Calculated properties

Ta2MoCo (space group P4/mmm); r²SCAN; lowest zone-center optical phonon frequency (negative if imaginary): 88.27 cm⁻¹
NbWSi₂C₄ (space group P3m1, trigonal); GGA-PBEsol (remark: without LO-TO splitting); maximum zone-center phonon frequency (no LO-TO splitting): 807 cm⁻¹